DFT results

We ran PBEsol on tetragonal BaMg$_2$Au$_2$ [I4/mmm] and found that its cell volume V (Z = 2) is 244.5 Å³.
When orthorhombic BaSrHgAs$_2$ [Cmc2$_1$] is calculated with r2SCAN, the unit cell volume is 610.3 Å³ and the number of formula units Z is 4.
When cubic Cu$_3$Ni [Pm$\bar{3}$m] is calculated with EAM (force field), the unit cell volume (Z = 1) is 47.05 Å³.
When rhombohedral Li$_8$SrSi [R$\bar{3}$m] is calculated with r2SCAN, the unit cell volume (hexagonal axes, 30 atoms) is 651.9 Å³.
When hexagonal AlB$_3$N$_3$P [P$\bar{6}$m2] is calculated with rev-vdW-DF2, the unit cell volume is 105.3 Å³ and the number of formula units Z is 1.
When RbSF5 [Pnma] is calculated with r2SCAN+rVV10, the volume of the conventional unit cell is 436.8 Å³ and the number of atoms in the cell is 28.
When tetragonal PdFe [P4/mmm] is calculated with EAM (force field), the unit cell volume (Z = 3) is 78.75 Å³.
We ran r2SCAN on orthorhombic Rb$_2$ZnGe [Cmcm] and found that its conventional cell volume is 554.1 Å³ and its number of formula units Z is 4.
We ran rev-vdW-DF2 on rhombohedral Ge$_2$BiSbTe$_5$ [R3m] and found that its unit cell volume (hexagonal axes) is 843.6 Å³, its number of atoms in the cell is 27 and its volume per atom is 31.24 Å³.
When monoclinic Li$_2$LaBiSe$_3$S [Pm] is calculated with LDA, the unit cell volume (Z = 1) is 182.4 Å³.
We ran r2SCAN on hexagonal PbSrIr$_2$O$_6$ [P$\bar{6}$m2] and found that its cell volume V is 136.8 Å³ and its number of formula units Z is 1.
When rhombohedral Tl$_6$IrO$_{12}$ [R$\bar{3}$] is calculated with r2SCAN, the volume of the conventional unit cell (hexagonal axes) is 773.5 Å³, the number of formula units Z is 3 and the volume per atom is 13.57 Å³.
When rock-salt CaS [Fm-3m] is calculated with PBE, the cell volume V (8 atoms) is 186.2 Å³.
We ran LDA on NiAs-type nickel(II) telluride and found that its volume of the unit cell is 69.20 Å³ and its number of formula units Z is 2.
We ran LDA on monoclinic ZrTiTe$_4$ [P2/m] and found that its cell volume V is 155.2 Å³ and its number of formula units Z is 1.
When hexagonal Mg$_3$Y$_3$PtSi$_2$ [P$\bar{6}$2m] is calculated with r2SCAN, the unit cell volume is 192.3 Å³, the number of atoms in the cell is 9 and the volume per atom is 21.36 Å³.
When triclinic C$_{14}$H$_6$Ag$_2$N$_2$NiO$_{10}$ [P$\bar{1}$] is calculated with r2SCAN+rVV10, the conventional cell volume (Z = 1) is 365.1 Å³.
We ran PBE on monoclinic BaSnS$_2$ [P2$_1$/c] and found that its unit cell volume is 486.6 Å³ and its number of formula units Z is 4.
When Cu2HgIn2Se5 [Cm] is calculated with PBEsol, the cell volume V (20 atoms) is 499.4 Å³ and the volume per atom is 24.97 Å³.
When monoclinic Sr$_2$ZrMoO$_6$ [P2$_1$/c] is calculated with r2SCAN, the unit cell volume (20 atoms) is 266.6 Å³.
When cubic calcium magnesium oxide [Fd$\bar{3}$m] is calculated with rigid-ion Morse (force field), the unit cell volume is 739.8 Å³ and the number of formula units Z is 16.
We ran r2SCAN+U+rVV10 on rhombohedral Ag$_2$CuMnCl$_6$ [R3] and found that its conventional cell volume (hexagonal axes) is 655.2 Å³ and its number of formula units Z is 3.
When monoclinic Ru$_2$GeSi [P2$_1$] is calculated with PET-OMat-S (machine-learned potential), the conventional cell volume (8 atoms) is 111.6 Å³.
We ran PBEsol on rhombohedral Na$_2$PbSnF$_6$ [R3] and found that its unit cell volume (hexagonal axes) is 482.7 Å³ and its number of formula units Z is 3.